Calculated properties

According to DFT-r2SCAN, Cu2Sc2Ge4O13 (space group P2_1/m) has an electron DOS effective mass of 21 m₀, a conduction band effective density of states N_c at 300 K of 2.4e+21 per cm³, an energy difference from the first conduction band to the next with the same spin of 0.00 eV, a hole effective mass m_h* of 16 m₀, a m*_DOS,h of 9.1 m₀ and an effective valence band density of states (300 K) of 6.8e+20 per cm³.
According to DFT-r2SCAN, Cu6TeSe2 (space group C2/c) has an electron DOS effective mass of 0.43 m₀, a conduction band effective density of states N_c at 300 K of 7.1e+18 per cm³, an energy separation to the next conduction band of 0.98 eV, a hole effective mass m_h* of 0.50 m₀, a m*_DOS,h of 0.92 m₀ and an effective valence band density of states (300 K) of 2.2e+19 per cm³.
At the DFT-r2SCAN level, YVPt2Sn2 (space group Pmn2_1) shows an electron DOS effective mass of 2.7 m₀, a conduction band effective density of states N_c at 300 K of 1.1e+20 per cm³, an energy separation to the next conduction band of 0.00 eV, a hole effective mass m_h* of 1.4 m₀, a m*_DOS,h of 2.1 m₀ and an effective valence band density of states (300 K) of 7.5e+19 per cm³.
According to DFT-r2SCAN, LaTiSe3 (space group Pnma) has an electron DOS effective mass of 3.7 m₀, a conduction band effective density of states N_c at 300 K of 1.8e+20 per cm³, an energy difference from the first conduction band to the next with the same spin of 0.00 eV, a hole effective mass m_h* of 3.3 m₀, a m*_DOS,h of 8.1 m₀ and an effective valence band density of states (300 K) of 5.7e+20 per cm³.
According to r2SCAN+U, CdNiF5 (space group C2/c) has an electron DOS effective mass of 1.7 m₀, a conduction band effective density of states N_c at 300 K of 5.4e+19 per cm³, an energy difference from the first conduction band to the next with the same spin of 0.36 eV, a hole effective mass m_h* of 3.7 m₀, a m*_DOS,h of 7.4 m₀ and an effective valence band density of states (300 K) of 5e+20 per cm³.
At the DFT-r2SCAN level, Rb4PbNp3O12 (space group Im-3m) shows an electron DOS effective mass of 6.0 m₀, a conduction band effective density of states N_c at 300 K of 3.6e+20 per cm³, an energy difference from the first conduction band to the next with the same spin of 0.00 eV, a m*_DOS,h of 47 m₀, an effective valence band density of states (300 K) of 8.2e+21 per cm³ and a valence-band separation E_v1 − E_v2 within the VBM spin channel of 0.00 eV.
At the DFT-r2SCAN level, TlRu2(P2O7)2 (space group P-1) shows an electron DOS effective mass of 12 m₀, a conduction band effective density of states N_c at 300 K of 9.8e+20 per cm³, an energy difference from the first conduction band to the next with the same spin of 0.00 eV, a hole effective mass m_h* of 4.2 m₀, a m*_DOS,h of 4.5 m₀ and an effective valence band density of states (300 K) of 2.4e+20 per cm³.
According to DFT-r2SCAN, Li5BrO6 (space group C2/m) has an electron DOS effective mass of 0.94 m₀, a conduction band effective density of states N_c at 300 K of 2.3e+19 per cm³, an energy separation to the next conduction band of 4.39 eV, a hole effective mass m_h* of 2.5 m₀, a m*_DOS,h of 3.8 m₀ and an effective valence band density of states (300 K) of 1.9e+20 per cm³.
At the r2SCAN+U level, CeBiO2Cl2 (space group P4mm) shows an electron DOS effective mass of 0.33 m₀, a conduction band effective density of states N_c at 300 K of 4.8e+18 per cm³, an energy difference from the first conduction band to the next with the same spin of 0.62 eV, an energy separation to the opposite-spin conduction band minimum of 0.00 eV, a hole effective mass m_h* of 41 m₀ and a m*_DOS,h of 20 m₀.
According to DFT-r2SCAN, Y3NbO7 (space group C222_1) has an electron DOS effective mass of 1.7 m₀, a conduction band effective density of states N_c at 300 K of 5.6e+19 per cm³, an energy separation to the next conduction band of 0.10 eV, a hole effective mass m_h* of 2.0 m₀, a m*_DOS,h of 2.2 m₀ and an effective valence band density of states (300 K) of 8.1e+19 per cm³.
At the r2SCAN+rVV10 level, Ag6MgBr8 (space group Fm-3m) shows an electron DOS effective mass of 0.23 m₀, a conduction band effective density of states N_c at 300 K of 2.8e+18 per cm³, an energy separation to the next conduction band of 0.69 eV, a hole effective mass m_h* of 0.74 m₀, a m*_DOS,h of 2.4 m₀ and an effective valence band density of states (300 K) of 9.5e+19 per cm³.
According to r2SCAN+rVV10, RbK2AsCl6 (space group R3) has an electron DOS effective mass of 4.5 m₀, a conduction band effective density of states N_c at 300 K of 2.4e+20 per cm³, an energy separation to the next conduction band of 0.07 eV, a hole effective mass m_h* of 6.4 m₀, a m*_DOS,h of 5.8 m₀ and an effective valence band density of states (300 K) of 3.5e+20 per cm³.
According to DFT-r2SCAN, NaScSi2O6 pyroxene has an electron DOS effective mass of 9.3 m₀, a conduction band effective density of states N_c at 300 K of 7.1e+20 per cm³, an energy separation to the next conduction band of 0.00 eV, a hole effective mass m_h* of 2.4 m₀, a m*_DOS,h of 2.3 m₀ and an effective valence band density of states (300 K) of 9e+19 per cm³.
At the r2SCAN+U level, Zn2FeSbO6 (space group P2_1/m) shows an electron DOS effective mass of 0.33 m₀, a conduction band effective density of states N_c at 300 K of 4.7e+18 per cm³, an energy difference from the first conduction band to the next with the same spin of 0.20 eV, a hole effective mass m_h* of 3.9 m₀, a m*_DOS,h of 7.9 m₀ and an effective valence band density of states (300 K) of 5.6e+20 per cm³.
At the r2SCAN+U level, RbBaMnO4 (space group Pnma) shows an electron DOS effective mass of 5.2 m₀, a conduction band effective density of states N_c at 300 K of 3e+20 per cm³, an energy difference from the first conduction band to the next with the same spin of 0.00 eV, an energy separation to the opposite-spin conduction band minimum of 0.81 eV, a hole effective mass m_h* of 4.7 m₀ and a m*_DOS,h of 3.4 m₀.
According to r2SCAN+U, NiCo2AsO6 (space group R3) has an electron DOS effective mass of 22 m₀, a conduction band effective density of states N_c at 300 K of 2.5e+21 per cm³, an energy difference from the first conduction band to the next with the same spin of 0.00 eV, a hole effective mass m_h* of 8.4 m₀, a m*_DOS,h of 15 m₀ and an effective valence band density of states (300 K) of 1.4e+21 per cm³.
At the DFT-r2SCAN level, KAg(NO3)2 (space group C2/c) shows an electron DOS effective mass of 2.0 m₀, a conduction band effective density of states N_c at 300 K of 7.1e+19 per cm³, an energy separation to the next conduction band of 0.64 eV, a hole effective mass m_h* of 17 m₀, a m*_DOS,h of 18 m₀ and an effective valence band density of states (300 K) of 2e+21 per cm³.
At the r2SCAN+rVV10 level, AgCuZnSiTe4 (space group I-4) shows an electron DOS effective mass of 0.22 m₀, a conduction band effective density of states N_c at 300 K of 2.5e+18 per cm³, an energy separation to the next conduction band of 0.90 eV, a hole effective mass m_h* of 0.43 m₀, a m*_DOS,h of 0.95 m₀ and an effective valence band density of states (300 K) of 2.3e+19 per cm³.
At the r2SCAN+rVV10 level, C8H12Br2O (space group P-1) shows an electron DOS effective mass of 5.0 m₀, a conduction band effective density of states N_c at 300 K of 2.8e+20 per cm³, an energy separation to the next conduction band of 0.07 eV, a hole effective mass m_h* of 6.5 m₀, a m*_DOS,h of 9.6 m₀ and an effective valence band density of states (300 K) of 7.5e+20 per cm³.
According to r2SCAN+rVV10, C14H24CuN2O10S4 (space group P-1) has an electron DOS effective mass of 12 m₀, a conduction band effective density of states N_c at 300 K of 9.8e+20 per cm³, an energy difference from the first conduction band to the next with the same spin of 1.26 eV, an energy separation to the opposite-spin conduction band minimum of 1.23 eV, a hole effective mass m_h* of 16 m₀ and a m*_DOS,h of 6.2 m₀.
At the DFT-r2SCAN level, CaEu2TeO6 (space group R-3) shows an electron DOS effective mass of 0.35 m₀, a conduction band effective density of states N_c at 300 K of 5.3e+18 per cm³, an energy difference from the first conduction band to the next with the same spin of 2.33 eV, an energy separation to the opposite-spin conduction band minimum of 0.15 eV, a m*_DOS,h of 31 m₀ and an effective valence band density of states (300 K) of 4.2e+21 per cm³.
At the r2SCAN+U level, Sr2Fe2(PO4)3F2 (space group P-1) shows an electron DOS effective mass of 5.4 m₀, a conduction band effective density of states N_c at 300 K of 3.2e+20 per cm³, an energy difference from the first conduction band to the next with the same spin of 0.00 eV, a hole effective mass m_h* of 11 m₀, a m*_DOS,h of 8.0 m₀ and an effective valence band density of states (300 K) of 5.7e+20 per cm³.
At the DFT-r2SCAN level, Na2Ca(SO4)2 (space group C2/c) shows an electron DOS effective mass of 0.54 m₀, a conduction band effective density of states N_c at 300 K of 9.9e+18 per cm³, an energy separation to the next conduction band of 1.35 eV, a hole effective mass m_h* of 7.0 m₀, a m*_DOS,h of 13 m₀ and an effective valence band density of states (300 K) of 1.1e+21 per cm³.
According to r2SCAN+rVV10, KCuPu2Te4 (space group Cmcm) has an electron DOS effective mass of 16 m₀, a conduction band effective density of states N_c at 300 K of 1.6e+21 per cm³, an energy difference from the first conduction band to the next with the same spin of 0.00 eV, a hole effective mass m_h* of 0.91 m₀, a m*_DOS,h of 0.82 m₀ and an effective valence band density of states (300 K) of 1.9e+19 per cm³.
At the r2SCAN+U level, Ba2CrO4 (space group P2_1/m) shows an electron DOS effective mass of 4.9 m₀, a conduction band effective density of states N_c at 300 K of 2.7e+20 per cm³, an energy difference from the first conduction band to the next with the same spin of 0.16 eV, a hole effective mass m_h* of 10 m₀, a m*_DOS,h of 9.6 m₀ and an effective valence band density of states (300 K) of 7.5e+20 per cm³.
According to r2SCAN+rVV10, C8H20Cu4N2O18P4 (space group P-1) has an electron DOS effective mass of 15 m₀, a conduction band effective density of states N_c at 300 K of 1.4e+21 per cm³, an energy difference from the first conduction band to the next with the same spin of 0.00 eV, a hole effective mass m_h* of 48 m₀, a m*_DOS,h of 11 m₀ and an effective valence band density of states (300 K) of 9.3e+20 per cm³.
At the r2SCAN+rVV10 level, C22H30MgO10 (space group P-1) shows an electron DOS effective mass of 8.6 m₀, a conduction band effective density of states N_c at 300 K of 6.3e+20 per cm³, an energy separation to the next conduction band of 0.24 eV, a hole effective mass m_h* of 15 m₀, a m*_DOS,h of 12 m₀ and an effective valence band density of states (300 K) of 1.1e+21 per cm³.
At the r2SCAN+rVV10 level, C15H12S4 (space group P2_12_12) shows an electron DOS effective mass of 4.6 m₀, a conduction band effective density of states N_c at 300 K of 2.5e+20 per cm³, an energy separation to the next conduction band of 0.00 eV, a hole effective mass m_h* of 9.8 m₀, a m*_DOS,h of 7.6 m₀ and an effective valence band density of states (300 K) of 5.2e+20 per cm³.
According to r2SCAN+rVV10, beta-LiAlH4 has an electron DOS effective mass of 1.0 m₀, a conduction band effective density of states N_c at 300 K of 2.7e+19 per cm³, an energy separation to the next conduction band of 0.48 eV, a hole effective mass m_h* of 2.7 m₀, a m*_DOS,h of 5.3 m₀ and an effective valence band density of states (300 K) of 3.1e+20 per cm³.
According to r2SCAN+rVV10, LiAgSn2Cl6 (space group R3) has an electron DOS effective mass of 4.3 m₀, a conduction band effective density of states N_c at 300 K of 2.2e+20 per cm³, an energy separation to the next conduction band of 0.26 eV, a hole effective mass m_h* of 5.8 m₀, a m*_DOS,h of 12 m₀ and an effective valence band density of states (300 K) of 1e+21 per cm³.
At the r2SCAN+rVV10 level, Sr2SnSe3 (space group P-3m1) shows an electron DOS effective mass of 0.34 m₀, a conduction band effective density of states N_c at 300 K of 4.9e+18 per cm³, an energy separation to the next conduction band of 1.18 eV, a hole effective mass m_h* of 0.86 m₀, a m*_DOS,h of 0.88 m₀ and an effective valence band density of states (300 K) of 2.1e+19 per cm³.
According to DFT-r2SCAN, Zr3N4 (space group R-3m) has an electron DOS effective mass of 3.5 m₀, a conduction band effective density of states N_c at 300 K of 1.6e+20 per cm³, an energy separation to the next conduction band of 1.40 eV, a hole effective mass m_h* of 0.47 m₀, a m*_DOS,h of 0.44 m₀ and an effective valence band density of states (300 K) of 7.3e+18 per cm³.